## ordered Hf₀.₅Zr₀.₅B₂ (space group Pmmm)
mBEEF results
calculated bandgap: 0.00 eV

## LaMn₂Si₂ (space group I4/mmm), (105)-oriented surface
DFT-r2SCAN results
surface energy γ: 1.38 J/m²